According to DFT-PBEsol, Bi3La5 (P63/mcm) has a unit-cell volume of 528.0 Å³ and a number of formula units Z of 2.
According to r2SCAN+U, Ni5GeO4(BO3)2 (Pmc21) has a unit-cell volume (36 atoms) of 334.4 Å³.
According to mBEEF, AgAu2Nb (P4/mmm) has a unit-cell volume (Z = 1) of 68.09 Å³.
According to DFT (r2SCAN), HgLaMg2P3 (P63/mmc) has a unit-cell volume (Z = 2) of 337.3 Å³.
According to DFT (r2SCAN), ZrRa2Si2O8 (P-3) has a unit-cell volume of 228.4 Å³ and a number of formula units Z of 1.
According to DFT (r2SCAN), SnZnK5Rb2 (P-6m2) has a unit-cell volume of 574.1 Å³ and a number of formula units Z of 1.
At the WC level, Sn2Pb3Se2Te3 (R3m) shows a unit-cell volume (hexagonal axes, Z = 3) of 930.2 Å³.
According to optB88-vdW, AlLa3O (Pm-3m) has a unit-cell volume of 130.5 Å³ and a number of atoms in the cell of 5.
According to DFT-PBEsol, Hg3CdS2TeSe (Amm2) has a unit-cell volume (16 atoms) of 454.2 Å³.
At the DFT-PBEsol level, GaIn3NAs3 (R3m) shows a unit-cell volume (hexagonal axes) of 572.5 Å³ and a number of formula units Z of 3.
At the DFT-PBEsol level, CdAg6Cl8 (Fm-3m) shows a unit-cell volume of 1289 Å³, a number of formula units Z of 4 and a volume per atom of 21.48 Å³.
According to r2SCAN+rVV10, rock-salt CdTe has a unit-cell volume of 221.4 Å³, a number of atoms in the cell of 8 and a volume per atom of 27.68 Å³.
At the r2SCAN+rVV10 level, Ca4ZnSe5 (R3m) shows a unit-cell volume (hexagonal axes) of 963.9 Å³ and a number of formula units Z of 3.
According to hybrid DFT (HSE06), GaNiPtIr (P4/nmm) (remark: doubtful) has a unit-cell volume of 109.5 Å³ and a number of formula units Z of 2.
According to DFT-PBEsol, rock-salt HfN (Fm-3m) has a unit-cell volume of 90.93 Å³, a number of atoms in the cell of 8 and a volume per atom of 11.37 Å³.
According to DFT (r2SCAN), Sn2Ge3C (P3m1) has a unit-cell volume (6 atoms) of 134.7 Å³ and a volume per atom of 22.45 Å³.